Compound & Symmetry & Case & Method & Remark & Result \\
\hline
TiNb$_2$Ru$_3$ (11-20) surface & P-3m1 & 4.4 Å slab & r2SCAN & - & DOS within ~0.2 eV of E$_F$ 0.786 states/eV per atom \\
SrMgAu$_2$In$_2$ & P-3m1 & - & PBEsol & - & DOS within ~0.2 eV of E$_F$ 0.405 states/eV per atom; polycrystalline shear modulus in the Voigt-Reuss-Hill approximation 21.34 GPa; modulus of elasticity (Hill average) 57.12 GPa; c$_{11}$ 121.2 GPa; c$_{12}$ 83.00 GPa; c$_{13}$ 28.90 GPa \\
Cd$_2$AuZn$_3$ & R-3m & +2% biaxial strain parallel to (0001), zero out-of-plane strain & PBEsol & - & DOS within ~0.2 eV of E$_F$ 0.249 states/eV per atom; mean in-plane stress σ$_∥$ (positive = tensile) 3.359 GPa \\
YAgGa & C2/m & - & PBEsol & - & DOS within ~0.2 eV of E$_F$ 0.500 states/eV per atom \\
ordered AgTe$_{0.5}$S$_{0.5}$ & Cmc2$_1$ & - & r2SCAN & - & DOS within ~0.2 eV of E$_F$ 0.105 states/eV per atom \\
BaPbRu$_2$O$_6$ & P3m1 & - & r2SCAN & - & DOS within ~0.2 eV of E$_F$ 0.688 states/eV per atom \\
NbPt$_3$ & Pm-3m & +0.5% biaxial strain parallel to (001) & r2SCAN & - & DOS within ~0.2 eV of E$_F$ 1.287 states/eV per atom; average Fermi velocity 2.526 10⁵ m/s; E(ε) − E(0) 0.752 meV atom⁻¹; mean in-plane stress σ$_∥$ (positive = tensile) 1.491 GPa \\
Cu$_2$In & Cmcm & +0.5% biaxial strain parallel to (001) & PBEsol & - & DOS within ~0.2 eV of E$_F$ 0.279 states/eV per atom; E(ε) − E(0) 0.204 meV atom⁻¹; mean in-plane stress σ$_∥$ (positive = tensile) 0.457 GPa \\
Ag5Sn & R32 & - & r2SCAN-L & - & DOS within ~0.2 eV of E$_F$ 0.288 states/eV per atom \\
NbPtAl2 & P4/mmm & -0.75% uniaxial strain along [001] & r2SCAN & - & DOS within ~0.2 eV of E$_F$ 0.457 states/eV per atom; average Fermi velocity 4.557 10⁵ m/s; E(ε) − E(0) -0.026 meV atom⁻¹; applied uniaxial stress (σ > 0 for tension) -0.064 GPa \\
CoPt3 & - & (111) film, about 11 Å thick, with Zn for the outermost Co & LDA & - & DOS within ~0.2 eV of E$_F$ 1.355 states/eV per atom; spin polarisation of the electronic states near the Fermi level -32.43 %; maximum local spin moment 1.847 μ_B \\
Rb2PdPtO4 & Amm2 & -2.4% biaxial strain in the (100) plane & r2SCAN & - & DOS within ~0.2 eV of E$_F$ 0.699 states/eV per atom; E(ε) − E(0) 5.892 meV atom⁻¹; mean in-plane stress σ$_∥$ (positive = tensile) -1.657 GPa \\
RhPd$_3$ & I4/mmm & cell parameters taken from RhCu$_3$ & vdW-DF2 & - & DOS within ~0.2 eV of E$_F$ 1.846 states/eV per atom; average Fermi velocity 2.637 10⁵ m/s \\
RhCo$_3$ (311) surface & Pm-3m & 5.4 Å slab & r2SCAN & - & DOS within ~0.2 eV of E$_F$ 0.823 states/eV per atom; spin polarisation of the electronic states near the Fermi level -69.10 %; maximum local spin moment 2.184 μ_B \\
ScCu$_4$In & F-43m & - & HSE06 & - & DOS within ~0.2 eV of E$_F$ 0.083 states/eV per atom \\
MgZrAu & P4/nmm & - & r2SCAN & - & DOS within ~0.2 eV of E$_F$ 0.328 states/eV per atom; polycrystalline shear modulus in the Voigt-Reuss-Hill approximation 41.28 GPa; modulus of elasticity (Hill average) 104.8 GPa; c$_{11}$ 129.5 GPa; c$_{12}$ 65.93 GPa; c$_{13}$ 60.42 GPa \\
CaYB$_2$S$_6$ & R-3 & - & LDA & - & DOS within ~0.2 eV of E$_F$ 0.693 states/eV per atom \\
NbMoAl$_6$ & P4/mmm & -4.5% axial strain in the [001] direction & WC & - & DOS within ~0.2 eV of E$_F$ 0.489 states/eV per atom \\
FeMn & Pmma & - & WC & - & DOS within ~0.2 eV of E$_F$ 1.163 states/eV per atom; average Fermi velocity 2.998 10⁵ m/s \\
RuPdNi$_2$ & P4/mmm & - & PBEsol & - & DOS within ~0.2 eV of E$_F$ 1.720 states/eV per atom; average Fermi velocity 2.612 10⁵ m/s; polycrystalline shear modulus in the Voigt-Reuss-Hill approximation 100.7 GPa; modulus of elasticity (Hill average) 266.3 GPa; c$_{11}$ 345.8 GPa; c$_{12}$ 194.8 GPa \\
Co3Ni4Pd & P2/m & - & HSE06 & - & DOS within ~0.2 eV of E$_F$ 0.245 states/eV per atom; spin polarisation of the electronic states near the Fermi level -7.62 %; maximum local spin moment 2.184 μ_B \\
MnCoAl$_2$ & P4/mmm & cell parameters taken from MnCoZn$_2$ & PBEsol & - & DOS within ~0.2 eV of E$_F$ 0.661 states/eV per atom; average Fermi velocity 4.330 10⁵ m/s; spin polarisation of the electronic states near the Fermi level -45.33 %; maximum local spin moment 2.515 μ_B; MAE (positive for easy axis) 0.064 meV atom⁻¹; MCA energy density (+ easy axis, − easy plane) 0.839 MJ/m³ \\
HfMo2CN2 & I4mm & - & HSE06 & - & DOS within ~0.2 eV of E$_F$ 0.249 states/eV per atom \\
Ti$_4$ZnInP$_2$ & P-6m2 & - & SOGGA & - & DOS within ~0.2 eV of E$_F$ 0.688 states/eV per atom \\
HfPtNi4 & F-43m & +3.38% shear strain between [001] and [110] & r2SCAN & - & DOS within ~0.2 eV of E$_F$ 0.903 states/eV per atom; E(ε) − E(0) 4.855 meV atom⁻¹; σ$_{shear}$ 3.752 GPa \\
Mg$_4$Pt$_3$Cd & P4/mmm & - & HSE06 & - & DOS within ~0.2 eV of E$_F$ 0.214 states/eV per atom \\
Ti$_2$MoAu & P4/mmm & - & AM05 & - & DOS within ~0.2 eV of E$_F$ 0.847 states/eV per atom; average Fermi velocity 3.304 10⁵ m/s \\
B8 BeTe & - & at 5 GPa & N12 & - & DOS within ~0.2 eV of E$_F$ 0.165 states/eV per atom; average Fermi velocity 6.267 10⁵ m/s \\
InAs & P4/nmm & - & r2SCAN+rVV10 & doubtful & DOS within ~0.2 eV of E$_F$ 0.251 states/eV per atom; average Fermi velocity 3.993 10⁵ m/s \\
LuRh$_2$Ni & P4/mmm & - & PBEsol & - & DOS within ~0.2 eV of E$_F$ 1.226 states/eV per atom; average Fermi velocity 3.061 10⁵ m/s \\
Nb$_3$S$_2$Te$_4$ & P3m1 & at 4.5 GPa & LDA & - & DOS within ~0.2 eV of E$_F$ 0.980 states/eV per atom \\
BaSrCa$_2$Pt & P4/mmm & - & r2SCAN-L & - & DOS within ~0.2 eV of E$_F$ 0.735 states/eV per atom \\